First-principles data

GaInSe3 (Cmc2_1) / r²SCAN+rVV10 / hole DOS mass m_dh 2.7 mₑ / valence band effective density of states N_v at 300 K 1.1e+20 cm^-3 / ΔE(VB1–VB2) 0.05 eV
La3SiN (P4/mbm) / r²SCAN+rVV10 / P(E_F) 2 %
gallium(III) selenide (010) (Cc) grown on gallium nitride (110) (F-43m) / r²SCAN+rVV10 / ideal work of separation (W_sep) 0.86 J m⁻² / shortest interatomic distance across the interface 1.92 Å / interfacial dipole -0.22 eV
AlMg3ScO6 (R3m) / DFT (LDA) / electron effective mass 0.44 mₑ